Task: estimate the PBE result for rhombohedral beryllium silicate (space group #148).
Answer: unit cell volume (hexagonal axes, 126 atoms) 1143 Å³

Q: What does r2SCAN give for aluminum nitride?
A: The cell volume (Z = 2) is 41.54 Å³.